DFT results

AlC2MgMo4 (#187) by MACE-MPA-0 (machine-learned potential) → conventional cell volume 110.4 Å³, number of atoms in the cell 8
3R-MoSe2 (#160) by DFT-LDA → unit cell volume (hexagonal axes) 173.9 Å³, number of formula units Z 3
InGa5ScSb7 (R3m) by SG4 → cell volume (hexagonal axes) 1265 Å³, number of atoms in the cell 42
Cl2La2Si (#166) by r2SCAN+rVV10 → cell volume V (hexagonal axes, Z = 3) 457.8 Å³
Ga5InP3Sb3 (#8) by GGA-PBEsol → volume of the conventional unit cell (24 atoms) 598.0 Å³
MgO2Sn (#11) by GGA-PBEsol → volume of the conventional unit cell (8 atoms) 127.1 Å³
Ca2ThI6 (P3m1) by r2SCAN+rVV10 → unit cell volume (9 atoms) 347.3 Å³, volume per atom 38.59 Å³
CCsNSe (#99) by r2SCAN+rVV10 → cell volume 117.2 Å³, number of atoms in the cell 4
AgGa2Sr3 (#65) by r2SCAN meta-GGA → conventional cell volume 351.5 Å³, number of atoms in the cell 12, volume per atom 29.29 Å³
GaN by DFT-LDA → cell volume V (4 atoms) 44.20 Å³, volume per atom 11.05 Å³
CrVO4-type AlO4P by PET-OMAD-S (machine-learned potential) → cell volume (Z = 4) 233.0 Å³
Hg8Mg7ReS8Se8 (#160) by r2SCAN+rVV10 → cell volume (hexagonal axes, Z = 3) 2460 Å³
Br6CaPbTl2 (#225) by r2SCAN meta-GGA → unit cell volume 1535 Å³, number of atoms in the cell 40
NbTa2W3 (#65) by r2SCAN+D3(BJ)-ATM → unit cell volume (12 atoms) 200.0 Å³, volume per atom 16.67 Å³
Be3Co4IrRh4 (#123) by r2SCAN meta-GGA → volume of the unit cell 137.0 Å³, number of formula units Z 1, volume per atom 11.42 Å³
Mg3ZnS3Te (R3m) by r2SCAN meta-GGA → unit cell volume (hexagonal axes) 582.1 Å³, number of atoms in the cell 24, volume per atom 24.25 Å³
Al5CoTi (#123) by r2SCAN meta-GGA → volume of the unit cell 105.5 Å³, number of formula units Z 1
BaInLa2N (#123) by PET-OMat-S (machine-learned potential) → unit-cell volume (5 atoms) 148.7 Å³
ZrGeO4 (Cmmm) by GGA-PBEsol → volume of the unit cell 133.5 Å³, number of atoms in the cell 12
In2SeTe (#160) by PBE+D3(BJ) → unit cell volume (hexagonal axes, 12 atoms) 382.6 Å³, volume per atom 31.89 Å³
AlBaO4Pr (#42) by MACE-MPA-0 (machine-learned potential) (remark: doubtful: it relaxed to a cell whose proportions differ from the given one's by over 8%) → volume of the conventional unit cell 394.1 Å³, number of formula units Z 4, volume per atom 14.08 Å³
MgCdCa2O4 (P3m1) by PET-OMat-S (machine-learned potential) → volume of the unit cell 246.7 Å³, number of atoms in the cell 16
CdMgO6Sn2 (#146) by PET-OMAD-S+D3(BJ) (machine-learned potential) → unit-cell volume (hexagonal axes) 356.1 Å³, number of atoms in the cell 30
Ag2BrCl (#123) by DFT-LDA → volume of the conventional unit cell (4 atoms) 83.81 Å³
CoCu (#187) by GGA-PBEsol → conventional cell volume (2 atoms) 21.77 Å³, volume per atom 10.88 Å³
ZnBeO2 (P41212) by r2SCAN meta-GGA → cell volume 148.8 Å³, number of atoms in the cell 16
HT-clinoenstatite MgO3Si by GGA-PBEsol → cell volume (40 atoms) 433.0 Å³
Al4Co (#65) by r2SCAN meta-GGA → unit cell volume (10 atoms) 149.3 Å³
Al4B2N5P (#156) by PET-OMat-S (machine-learned potential) → cell volume V 127.3 Å³, number of atoms in the cell 12
Ge3O8Si (#12) by SevenNet-0 (machine-learned potential) → cell volume (24 atoms) 222.9 Å³
Ba2Hg3Sn (#8) by r2SCAN+rVV10 → cell volume (12 atoms) 371.2 Å³
CaCuNi4Si3 (#63) by r2SCAN meta-GGA → unit-cell volume 496.8 Å³, number of formula units Z 4